With r2SCAN+rVV10, we obtain for orthorhombic Ag3Sn(001) deposited on tetragonal ZnF2(100) (remark: this method failed a lab check: work of separation) an interface separation energy of 0.34 J m-2.
Calculations on Rb2MgHf2O6 (space group R-3, rhombohedral) with r2SCAN yield an effective hole mass parallel to the ab plane of 2.8 m_e and a hole mass parallel to the c-axis of 7.6 m_e.
Calculations on a tetragonal BaS3(101)/orthorhombic Cs2S3(110) stack with r2SCAN+rVV10 with HSE06 band edges yield a valence-band edge of the film above that of the substrate of -1.04 eV and a conduction-band edge of the film above that of the substrate of -1.01 eV.
Calculations on the (2 0 -1) Pb2(SO4)F2 surface (space group C2/c, monoclinic) (O2F-terminated, with Pb beneath) with r2SCAN yield a surface energy σ of 0.32 J m-2.
With PET-OMAD-S+D3(BJ) (machine-learned potential), we obtain for Mo3S2SeTe3 (space group Cm, monoclinic) (at 6 GPa) a minimum optical phonon frequency ω_min at the Γ point (imaginary modes negative) of 90.09 cm^-1.
With rev-vdW-DF2, we obtain for InGa5Te3Se3 (space group Cm, monoclinic) (+1% biaxial strain in the (001) plane) a calculated bandgap of 0.72 eV.
Calculations on WGa4 (space group Im-3m, cubic) with r2SCAN yield a ratio of absorption cross-section to particle volume for a small sphere suspended in water at wavelengths of 400 to 700 nm of 9.2 μm²/μm³ and a ratio of absorption cross-section to particle volume for a small sphere suspended in water at wavelengths of 700 to 1350 nm of 3.3 μm²/μm³.
With B3LYP, we obtain for LiAl(CN2)2 (space group P42/nnm, tetragonal) a volume of 13.0 Å³ per atom.
Calculations on PrNi2Si2 (space group I4/mmm, tetragonal) with r2SCAN yield a Pr 5d electron count per atom (filled states) of 2.4, a DOS-weighted average of E − E_F over occupied Pr 5d states of -2.73 eV, a Ni 3d electron count per atom (filled states) of 8.9, a DOS-weighted average of E − E_F over occupied Ni 3d states of -2.18 eV, a Si 3p electron count per atom (filled states) of 3.0 and a DOS-weighted average of E − E_F over occupied Si 3p states of -3.30 eV.
With r2SCAN+rVV10 with HSE06 band edges, we obtain for a rhombohedral MoS2(0001)/cubic ZrO2(111) stack a valence-band edge of the film above that of the substrate of 2.33 eV and a conduction-band edge of the film above that of the substrate of -1.26 eV.
With HSE06, we obtain for CuCrSbO6 (space group P42nm, tetragonal) a largest magnitude of the magnetisation integrated over one Cr-centred atomic sphere of 1.69 μ_B, a largest magnitude of the magnetisation integrated over one Cu-centred atomic sphere of 1.14 μ_B and a largest magnitude of the magnetisation integrated over one O-centred atomic sphere of 0.19 μ_B.
With r2SCAN, we obtain for Hf2NbAl (space group Cmcm, orthorhombic) a volume of 19.3 Å³ per atom.
With r2SCAN, we obtain for Cr2AlC (space group R-3m, rhombohedral) an E_form of -0.08 eV/atom.
Calculations on Se on S's site in GaS (space group P-6m2) (site 2i at 2/3 1/3 0.15, in the growth that favours it most) with r2SCAN+rVV10 with HSE06 band edges yield a formation energy (charge 0, Fermi level at VBM) of 0.04 eV.
Calculations on Nb2Co2Ir (space group P4/mbm, tetragonal) with r2SCAN yield a wavelength of the dip in reflectivity of 520 nm and a reflectance at the dip of 54 %.
Calculations on Y2NiGa3 (space group P3m1, trigonal) with r2SCAN yield a wavelength of the dip in reflectivity of 720 nm and a reflectance at the dip of 49 %.